Task: estimate the r²SCAN result for orthorhombic Zr$_{4}$RhPd (space group #65).
Answer: bulk modulus B 136 GPa

Q: What does PBEsol give for Na substituting for Ca in CaLaAl2Si2 (space group P-3m1) (1 in 4)?
A: The mean density of states in a window of roughly ±0.4 eV centred on E$_{F}$ is 0.447 states/eV per atom.